Computed values

SevenNet-0+D3(BJ) (machine-learned potential) gives CuS2C2O6F6 (space group P-1, No. 2) (uniaxially strained by -1.5% along [010], zero transverse strain) a strain energy per atom of 0.281 meV/atom and a σ_uniaxial (tensile > 0) of -0.488 GPa.